Task: estimate the vdW-DF-cx result for tetrarooseveltite (BiAsO$_{4}$).
Answer: cell volume V 303.8 Å³ and number of formula units Z 4

Task: estimate the r2SCAN result for Ba3O2Cl (space group P-3m1).
Answer: cell volume V (Z = 1) 145.5 Å³

Q: What does vdW-DF3-opt2 give for monoclinic TlWOI$_{4}$ (space group C2/m)?
A: The conventional cell volume (Z = 2) is 432.8 Å³ and the volume per atom is 30.91 Å³.

Q: What does rev-vdW-DF2 give for monoclinic V$_{2}$CuS$_{6}$ (space group C2/m)?
A: The cell volume V is 321.1 Å³ and the number of atoms in the cell is 18.

Task: estimate the PBEsol result for Ba2AgB2Se6 (space group C2/m).
Answer: unit cell volume (Z = 2) 558.9 Å³ and volume per atom 25.40 Å³

Q: What does PBEsol give for hexagonal ZnS?
A: The unit cell volume (4 atoms) is 76.83 Å³.

Task: estimate the r2SCAN result for monoclinic NiFeSb$_{4}$ (space group P2$_{1}$/c).
Answer: unit cell volume (12 atoms) 250.7 Å³

Task: estimate the r2SCAN+rVV10 result for AgInSe2 (space group P3m1).
Answer: cell volume V 111.5 Å³, number of atoms in the cell 4 and volume per atom 27.88 Å³

Task: estimate the PBE0 result for monoclinic CdAg$_{2}$GeTe$_{3}$Se (space group Cm).
Answer: volume of the unit cell 493.2 Å³ and number of formula units Z 2

Task: estimate the PBEsol result for tetragonal IrNiGe (space group P4/nmm).
Answer: unit cell volume (6 atoms) 78.31 Å³

Task: estimate the PET-OMAD-S (machine-learned potential) result for tetragonal Ti$_{2}$SrBaO$_{6}$ (space group P4mm).
Answer: cell volume V 122.4 Å³ and number of atoms in the cell 10

Q: What does r2SCAN give for orthorhombic Nb (space group Cccm)?
A: The unit cell volume (12 atoms) is 221.7 Å³.

Task: estimate the r2SCAN result for tetragonal Co$_{8}$Fe$_{4}$La (space group I4/mmm).
Answer: cell volume (26 atoms) 334.6 Å³ and volume per atom 12.87 Å³

Task: estimate the r2SCAN result for Hf2TcIr (space group Fm-3m).
Answer: cell volume 274.4 Å³ and number of atoms in the cell 16

Task: estimate the r2SCAN+rVV10 result for HgSnI2 (space group R3m).
Answer: cell volume (hexagonal axes, Z = 3) 481.4 Å³

Q: What does PET-MAD-S 1.6 (machine-learned potential) give for trigonal Ti$_{2}$Nb$_{3}$TaC$_{3}$ (space group P3m1)?
A: The unit cell volume is 123.6 Å³ and the number of formula units Z is 1.

Q: What does SevenNet-l3i5 (machine-learned potential) give for trigonal ZnPb$_{5}$S$_{3}$Te$_{3}$ (space group P3m1)?
A: The cell volume V (Z = 1) is 359.5 Å³.

Q: What does r2SCAN+rVV10 give for monoclinic C$_{8}$H$_{8}$Cd$_{2}$N$_{16}$ (space group P2$_{1}$/c)?
A: The cell volume (68 atoms) is 743.2 Å³.

Q: What does r2SCAN+rVV10 give for rhombohedral Pb$_{2}$AlNaO$_{6}$ (space group R3)?
A: The unit cell volume (hexagonal axes) is 361.4 Å³ and the number of formula units Z is 3.

Task: estimate the r2SCAN+rVV10 result for orthorhombic BPI$_{3}$Br$_{3}$ (space group Pnma).
Answer: conventional cell volume 1062 Å³ and number of atoms in the cell 32

Task: estimate the r2SCAN result for monoclinic VZr$_{2}$S$_{4}$ (space group C2/m).
Answer: volume of the unit cell (Z = 2) 267.1 Å³ and volume per atom 19.08 Å³

Q: What does HSE06 give for triclinic Mo$_{2}$Ag$_{2}$O$_{7}$?
A: The unit cell volume (Z = 2) is 315.7 Å³.

Q: What does r2SCAN give for cubic PdLiTe (space group F$\bar{4}$3m)?
A: The unit-cell volume (12 atoms) is 237.7 Å³.

Task: estimate the optPBE-vdW result for monoclinic KRbCs$_{2}$Cl$_{2}$F$_{2}$ (space group P2/m).
Answer: unit cell volume 263.5 Å³ and number of atoms in the cell 8